First-principles data

Calculations on MgZn$_2$Se$_2$Te in P3m1, No. 156 with PBE+D3(BJ) yield a m$_h$* (harmonic average over directions) of 0.249 m_0.
Measurements on ZnSe (zincblende, F-43m) find a hole mass of 0.6 m_e. Calculations on hexagonal ZnSe with PBE yield a m$_h$* (harmonic average over directions) of 0.256 m_0.
With PBEsol, we obtain for MgZnSSe in P3m1, No. 156 a m$_h$* (harmonic average over directions) of 0.507 m_0.
With PBE+D3(BJ), we obtain for AlLuO3 in P3m1 a m$_h$* (harmonic average over directions) of 1.276 m_0.
With revPBE, we obtain for CuInPI in I2$_1$2$_1$2$_1$, No. 24 (+3% shear deformation between [010] and [001]) (remark: doubtful: the differences between the cells may be largely numerical noise or rounding) a m$_h$* (harmonic average over directions) of 0.214 m_0.
With LDA, we obtain for B$_3$Sb$_2$As in Imm2, No. 44 (+0.75% isotropic strain within the (001) plane) a m$_h$* (harmonic average over directions) of 0.229 m_0, a total energy per atom referenced to zero strain of 1.399 meV atom⁻¹ and a mean in-plane stress σ$_∥$ (positive = tensile) of 1.850 GPa.
With PBE+D4, we obtain for B3 BeTe a m$_h$* (harmonic average over directions) of 0.278 m_0.
With PBEsol, we obtain for Al4P3As in R3m a m$_h$* (harmonic average over directions) of 0.337 m_0, a G$_{Hill}$ of 44.13 GPa, a Young's modulus E in the Hill approximation of 112.5 GPa, a C11 of 150.7 GPa and a C12 of 53.88 GPa.
Calculations on wurtzite LiI (-0.75% isotropic strain within the (0001) plane) with PBE+D3 yield a m$_h$* (harmonic average over directions) of 0.911 m_0.
With LDA, we obtain for ordered In$_{0.5}$Ga$_{0.5}$P in P3m1, No. 156 (constrained to the InAlP$_2$ lattice) a m$_h$* (harmonic average over directions) of 0.171 m_0.
With LDA, we obtain for wurtzite BP (biaxially strained by +2.4% in the (11$\bar{2}$0) plane, cell otherwise fixed) a m$_h$* (harmonic average over directions) of 0.364 m_0.
When CuI (F-43m) is measured, the hole mass is 1.4 m_e (from emission band temperature shift, exciton-electron collision emission). With PBE, we obtain for wurtzite CuI in P63mc a m$_h$* (harmonic average over directions) of 0.502 m_0.
With PBEsol, we obtain for CaSrTi$_2$O$_6$ in Pmm2, No. 25 (remark: doubtful) a m$_h$* (harmonic average over directions) of 1.335 m_0.
Calculations on YGaN$_2$ in P$\bar{4}$m2, No. 115 (-3% isotropic strain within the (001) plane) with r²SCAN yield a m$_h$* (harmonic average over directions) of 1.318 m_0, a total energy per atom referenced to zero strain of 13.11 meV atom⁻¹ and a mean in-plane stress σ$_∥$ (positive = tensile) of -4.868 GPa.
With PBEsol, we obtain for HfSn$_3$S$_8$ in R$\bar{3}$m, No. 166 a m$_h$* (harmonic average over directions) of 0.880 m_0.
Calculations on CsAgP$_2$S$_6$ in Imm2, No. 44 with mBJ (remark: doubtful) yield a m$_h$* (harmonic average over directions) of 2.290 m_0.